Computed values

lutetium stannate (Lu₂Sn₂O₇) (#12) | r2SCAN+D3(BJ)-ATM | harmonic mean of the directional hole effective masses 2.032 m0
C₁₆H₂Br₂F₁₀N₄ (#2), P = 4 GPa | HISS | theoretical minimum direct band gap 2.924 eV | harmonic mean of the directional hole effective masses 1.925 m0
Zr2Zn2Sn (Cmmm) | r²SCAN | unscreened Drude ħω_p 3.10 eV | smallest principal value of unscreened ħω_p 2.78 eV | lowest plasmon excitation energy 15.78 eV | αs (opaque sample) 45 % | T_vis of a 10 nm film 24 % | width of the hyperbolic region 0.00 eV
CuHg2TeO6 (C2/m) | r2SCAN+U | shortest Te–O distance 1.91 angstrom | shortest Cu–O distance 1.97 angstrom | shortest Hg–O distance 2.15 angstrom